r2SCAN with HSE06 band edges run on Ca4 O5 Sr1 (C2/m, no. 12), lithium replacing strontium (Li(Sr)), in the growth limit that most favours this defect (remark: further charges may be stable) finished: formation energy (charge +1, Fermi level at VBM) = 1.88 eV, formation energy (charge 0, Fermi level at VBM) = 1.53 eV, formation energy (charge -1, Fermi level at VBM) = 2.44 eV
DFT-LDA run on murdochite-type Mg6MnO8, -1% strain applied along the [001] axis finished: largest local spin magnetic moment μ_spin = 2.651 μ_B